Calculated properties

r2SCAN+rVV10 gives Y5Te2 (space group C2/c) an E_coh per atom of 4.64 eV per atom, a density ρ of 5.41 g/cm3 and a heat of formation with spin-orbit effects included of -0.818 eV per atom.
AFQMC predicts that ZnInAsTe (space group R3m) has an E_coh per atom of 2.774 eV per atom.
r2SCAN+rVV10 gives K2NaNpSe4 (space group P2/m) an E_coh per atom of 3.75 eV per atom, a density ρ of 4.70 g/cm3 and a heat of formation with spin-orbit effects included of -1.423 eV per atom.
DFT-r2SCAN gives BaSrCaAg (space group P4mm) an E_coh per atom of 2.31 eV per atom and a density ρ of 3.75 g/cm3.
DFT-r2SCAN gives Ra2CuHgO4 (space group P4/mmm) an E_coh per atom of 4.06 eV per atom, a density ρ of 8.42 g/cm3 and a heat of formation with spin-orbit effects included of -1.733 eV per atom.
DFT-r2SCAN gives Sr5In2As (space group I4/mcm) an E_coh per atom of 2.72 eV per atom and a density ρ of 4.27 g/cm3.
DFT-r2SCAN gives Sr2IrC (space group I-42d) an E_coh per atom of 4.84 eV per atom, a density ρ of 5.57 g/cm3 and a heat of formation with spin-orbit effects included of -0.253 eV per atom.
r2SCAN+rVV10 gives Na3CeNp2Te6 (space group C2/m) an E_coh per atom of 4.13 eV per atom and a density ρ of 6.08 g/cm3.
AFQMC gives LiAlTe2 (space group P3m1) an E_coh per atom of 3.235 eV per atom.
DFT-r2SCAN predicts that CeCd (space group P4/mmm) has an E_coh per atom of 2.78 eV per atom and a density ρ of 7.16 g/cm3.
DFT-r2SCAN predicts that Ce2(CN2)3 (space group C2/m) has an E_coh per atom of 6.26 eV per atom and a density ρ of 4.16 g/cm3.
DFT-r2SCAN predicts that Na4Pa3NpN8 (space group R-3m) has an E_coh per atom of 5.48 eV per atom, a density ρ of 7.64 g/cm3 and a heat of formation with spin-orbit effects included of -1.373 eV per atom.
DFT-r2SCAN predicts that KBaMnH6 (space group F-43m) has an E_coh per atom of 2.58 eV per atom and a density ρ of 3.13 g/cm3.
r2SCAN+rVV10 predicts that AgPuI4 (space group P2/m) has an E_coh per atom of 3.13 eV per atom, a density ρ of 6.25 g/cm3 and a heat of formation with spin-orbit effects included of -0.982 eV per atom.
DFT-r2SCAN predicts that BaSrCaZn (space group P4mm) has an E_coh per atom of 1.92 eV per atom and a density ρ of 3.38 g/cm3.
DFT-r2SCAN gives PdInTeO6 (space group P42nm) an E_coh per atom of 3.94 eV per atom and a heat of formation with spin-orbit effects included of -1.067 eV per atom.